DFT results

Sr<sub>2</sub>CN<sub>2</sub>I<sub>2</sub> (space group C2/m, monoclinic) by PET-OMAD-S (machine-learned potential) -> unit cell volume (14 atoms) 388.4 Å³
TiGeO<sub>4</sub> (space group Cmmm, orthorhombic) by rigid-ion Morse (force field) -> unit cell volume (12 atoms) 119.1 Å³
C14 ZrOs<sub>2</sub> by r²SCAN -> conventional cell volume 200.8 Å³, number of atoms in the cell 12
Ti<sub>2</sub>VC<sub>2</sub>N (space group I4mm, tetragonal) by PET-OMat-S (machine-learned potential) -> unit cell volume (Z = 2) 115.4 Å³
BaZnCoF7 (space group P21/c) by r²SCAN+U -> unit cell volume 520.4 Å³, number of atoms in the cell 40, volume per atom 13.01 Å³
CoTiW<sub>2</sub>S<sub>6</sub> (space group Pbcm, orthorhombic) by r²SCAN+rVV10 -> cell volume (80 atoms) 1302 Å³
Rh<sub>7</sub>In (space group Fm-3m, cubic) by GGA-PBEsol -> volume of the unit cell (Z = 4) 451.7 Å³, volume per atom 14.12 Å³
Cs3Ba2Nb2O8 (space group Cmcm) by r²SCAN+rVV10 -> cell volume V (Z = 4) 1356 Å³